{"formula": "Bi3 O7 Ti1", "sg": "C222_1", "xc": "r2SCAN", "volume of the conventional unit cell [Å³]": 616.4, "number of formula units Z": 4}
{"formula": "B6 Ce1 Cr2", "sg": "Immm", "xc": "r2SCAN", "unit-cell volume [Å³]": 165.6, "number of atoms in the cell": 18}
{"formula": "Y2Ge3N4", "sg": "I4/mmm", "xc": "r2SCAN", "volume of the unit cell (18 atoms) [Å³]": 245.3}
{"formula": "Ir2 Y2 Zn1", "sg": "C2/c", "xc": "r2SCAN", "cell volume (20 atoms) [Å³]": 404.0, "volume per atom [Å³]": 20.20}
{"formula": "Bi1 S4 Ta1", "sg": "Pnna", "xc": "PBEsol", "cell volume V (Z = 4) [Å³]": 546.8, "volume per atom [Å³]": 22.78}
{"formula": "Cu1 Na1 S3 Ti1", "sg": "Pnma", "xc": "r²SCANh", "volume of the unit cell (24 atoms) [Å³]": 439.7}
{"formula": "Dy1 Nd1 S3", "sg": "Pnma", "xc": "r2SCAN", "volume of the unit cell (Z = 4) [Å³]": 453.8}
{"formula": "K2NaInAs2", "sg": "Ibam", "xc": "PBEsol", "volume of the unit cell [Å³]": 697.5, "number of formula units Z": 4}